Simulation summary

Crystal; Symmetry; System; Method; Remark; Result
monoclinic B2 Ni2 Y1; C2/c; -; r²SCAN; -; "hyperbolic bandwidth 0.00 eV; mean ε2 over 800–2500 nm (interband only, no Drude term) 33"
B8 magnesium telluride; -; -; r2SCAN + SOC; The undoped crystal's own electrons and holes change the coefficient by 10 μV/K or more up to 10¹⁸ per cm³ at 900 K, and the second set's often at heavier doping and lower temperature too. Those values hang on the gap, and on giving electrons and holes the same relaxation time. r2SCAN usually makes a gap too narrow. HSE06 gives these bands a gap of 1.24 eV; "undoped Seebeck coefficient at 600 K in the density-of-states scattering model -856 μV/K; undoped Seebeck coefficient at 900 K in the density-of-states scattering model -622 μV/K"
rhombohedral H2 Hf1 S1; R3m; -; r²SCAN; -; "NN Hf–H separation 2.00 Å; minimum H–H interatomic distance 2.03 Å; NN H–S separation 2.46 Å"
orthorhombic Ir2 La2 Sn1; Immm; -; r²SCAN; -; "wavelength of the dip in R(λ) 580 nm; dip reflectance 44 %"
orthorhombic Bi2 Ni4 S1; Cmcm; -; r2SCAN+rVV10; -; "ρ 10.19 g cm⁻³; formation energy with respect to competing phases 110 meV per atom; crystal binding energy relative to isolated atoms 4.04 eV/atom; DOS at the Fermi level 0.54 per eV per atom"
tetragonal ZrO2(001) with a triclinic HfZrO4(001) [baddeleyite (001)] overlayer; -; -; r2SCAN+rVV10; -; "interface separation energy 3.39 J m⁻²; shortest distance across the interface 2.14 Å; interfacial dipole energy 0.09 eV"
amorphous SiN1.333; -; silicon-on-nitrogen antisite defect (SiN); HSE06; "this method failed its lab check in oxides; a learned potential made the glass"; "standard deviation of the (+2/+1) charge transition level above the VBM across sites 0.65 eV; standard deviation of the (+1/0) charge transition level above the VBM across sites 0.63 eV; standard deviation of the (0/-1) charge transition level above the VBM across sites 0.61 eV; standard deviation of the (+1/-1) charge transition level above the VBM across sites 0.55 eV"
triclinic Cr1 Mg1 Mn5 O24 P6; P1; -; r2SCAN+U; -; "mean Mg Bader volume 4.9 Å^3; mean Mn Bader volume 9.8 Å^3; mean Cr Bader volume 7.8 Å^3; mean P Bader volume 2.8 Å^3; mean O Bader volume 14.9 Å^3"
CoMnPa2O8; I-4; -; r2SCAN+U; -; calculated electronic band gap 0.89 eV
iodide sodalite (Na4Al3Si3O12I); -; -; r²SCAN; -; "mean Na Bader volume 9.5 Å^3; mean Al Bader volume 3.5 Å^3; mean Si Bader volume 2.8 Å^3; mean O Bader volume 19.9 Å^3; mean I Bader volume 69.3 Å^3"
tetragonal Au1 Ru1 Sc1 Zr1; P4mm; same cell size and shape as ScZrRuRh; r²SCAN; doubtful; average Fermi velocity 4.516 10⁵ m/s
InGaS2Se; Cmc21; -; r2SCAN+D3(BJ); -; longest S–neighbour distance in the first coordination sphere 2.708 Å